First-principles data

formula; symmetry; system; method; remark; result
CuHfRhZn; I-4m2, tetragonal; -; r2SCAN; -; "electrons per atom (filled shells, Zn 3d) 9.9; band centre from the Fermi level (filled shells, Zn 3d) -7.68 eV"
Ti2MnCuAl4; P4/mmm; -; PBEsol; -; bulk modulus 116 GPa
B3ErMo; P21/m, monoclinic; -; r2SCAN; -; "mean Bader basin volume (Er) 14.5 Å³; mean Bader basin volume (Mo) 14.2 Å³; mean Bader basin volume (B) 9.2 Å³"
Au4Ba3Ca4; Immm, orthorhombic; -; r2SCAN+rVV10; -; "shear modulus 10 GPa; Young's modulus 28 GPa"
AsHMg2; I-42d, tetragonal; -; r2SCAN; -; volume 19.2 Å³ per atom
AlAuCu; I4mm, tetragonal; -; r2SCAN; -; bulk modulus 149 GPa
CuCr2O7·2H2O; P21/c; -; r2SCAN+U+rVV10; -; mean spins with what they induce (Cu) 1 μB
CuF6Zr; C2/m, monoclinic; -; r2SCAN; -; "energy above hull 49 meV/atom; cohesive energy 5.02 eV/atom; density 3.52 g/cm³"
alpha-OSn; P4/nmm, tetragonal; complex formed by a F-for-O substitution and an Y-for-Sn substitution; r2SCAN; "F_O–Y_Sn(+2) has rearranged away from the named sites; F_O–Y_Sn(0) has rearranged away from the named sites"; transition level above valence band (+2/0) 0.10 eV
HfNbPd; P4/nmm, tetragonal; -; PBEsol; -; "lowest optical phonon at the zone centre (negative if imaginary) 63.14 cm⁻¹; resistivity from phonons at 300 K (in the basal plane) 22.16 μΩ cm; resistivity from phonons at 300 K (along c) 23.57 μΩ cm; electron-phonon coupling constant λ 0.341; electrons' mean free path at 300 K 6.279 nm"
F6Fr2InRb; Fm-3m, cubic; -; r2SCAN; -; "field gradient Vzz (Fr) 0.00 ×10²¹ V/m²; field gradient Vzz (Rb) 0.00 ×10²¹ V/m²; field gradient Vzz (In) 0.00 ×10²¹ V/m²; field gradient Vzz (F) 6.34 ×10²¹ V/m²; field gradient's asymmetry (F) 0.00"
tetragonal perovskite HfO3Sr; -; -1.5% biaxial strain in the (110) plane; HSE06+BSE; -; "binding energy of the lowest direct exciton 0.536 eV; refractive index at 589 nm with excitons 2.132"
Na3PaPu3Te8; R-3m; -; r2SCAN+rVV10; -; "sizes of spin moments (with spin-orbit coupling, Pa) 0.92 μB; sizes of spin moments (with spin-orbit coupling, Pu) 4.79 μB"
GaAlB2As4; Cm; -; PBEsol; without LO-TO splitting; top optical phonon 624 cm⁻¹
Ca2Li3Se6Ta; C2/m, monoclinic; -; r2SCAN; -; "energy above hull 38 meV/atom; cohesive energy 4.19 eV/atom; density 4.66 g/cm³; formation energy with spin-orbit coupling -1.525 eV/atom"
CaNiAs2; P4/nmm; -; r2SCAN; -; "colour CIELAB (L*) 79; colour CIELAB (a*) 3; colour CIELAB (b*) 9; colour CIELAB (C*) 9"
wurtzite BeO; P63mc; self-trapped hole; r2SCAN; -; "trapping energy 0.62 eV; level above valence band 2.96 eV; distortion energy 2.34 eV"
R-3m Sb (01-15) deposited on P-1 Mg2V2O7 (001); -; -; r2SCAN+rVV10; -; "shortest distance across 2.80 Å; interface dipole -0.322 eV"
Li2GeTe3; Imm2; -; TPSS; doubtful: it includes the strain energy of another functional's geometry; energy of formation -0.53 eV per atom
rutile HfO2; -; N-for-O substitution; r2SCAN with HSE06 band edges; further charges may be stable; "unpaired electrons (charge 0) 1; unpaired electrons (charge -1) 0.00"
Hg2O3Zn; Cmc21, orthorhombic; p-type transport; r2SCAN+SOC; The undoped crystal's own electrons and holes change the coefficient by 10 μV/K or more up to 10²⁰ per cm³ at 300 K, up to 10²⁰ at 600 K and up to 10²¹ at 900 K, and the second set's often at heavier doping and lower temperature too. Those values, of which some even have their sign reversed, hang on the gap, and on giving electrons and holes the same relaxation time. r2SCAN usually makes a gap too narrow. HSE06 gives these bands a gap of 0.08 eV; "highest power factor over relaxation time (300 K) 7.0 ×10¹⁰ W/(m K² s); highest power factor over relaxation time (600 K) 23 ×10¹⁰ W/(m K² s); highest power factor over relaxation time (900 K) 33 ×10¹⁰ W/(m K² s)"
C12H12BiBr3N2; P-1; -; r2SCAN+rVV10; -; "elastic constant (C45) 0.3 GPa; elastic constant (C46) 1.5 GPa; elastic constant (C56) -1.6 GPa"
ScFe6Ga6; Immm; (010) surface, ending in Ga over 6 Fe; r2SCAN; -; work function 4.72 eV
La2AlP3; C2/c; -; r2SCAN; -; "bulk over shear modulus 1.94; longitudinal sound speed 5.16 km/s; transverse sound speed 2.85 km/s; mean sound speed 3.18 km/s; Debye temperature 326 K; minimum lattice thermal conductivity 0.72 W/(m K)"
H6IrKLiRb; F-43m, cubic; -; PBEsol; -; "lowest optical phonon at the zone centre (negative if imaginary) -344.9 cm⁻¹; mean electronic relative permittivity 3.714; long-wavelength refractive index (mean over directions) 1.927; birefringence (extraordinary less ordinary index) 0.000"
AuCu3Hg4; P4/mmm; -; SG4; -; energy of formation 0.10 eV per atom
Ca3STe2; P-3m1, trigonal; -; r2SCAN; -; "shear modulus (Hill average) 30.10 GPa; Young's modulus (Hill average) 74.00 GPa; elastic constant C11 82.28 GPa; elastic constant C12 24.77 GPa; elastic constant C13 29.47 GPa"
Ga/c-BN (110) contact; -; -; r2SCAN; -; interface energy 3.41 J/m²
La3O6Y; Ia-3, cubic; -; r2SCAN with the gap of HSE06, with independent particles; -; highest principal refractive index at 532 nm 1.98
NiSeO3; Pnma; -1.5% biaxial strain in the (001) plane; PBEsol; "not the ground state; doubtful"; hole mass (harmonic mean over directions) 1.809 m_e
HgZn2Te3; Cc; (010) surface; r2SCAN; -; surface energy 0.23 J/m²
Ia-3 Sc2O3 (100) deposited on F-43m BP (100); -; -; r2SCAN+rVV10; -; "shortest distance across 1.33 Å; interface dipole -2.85 eV"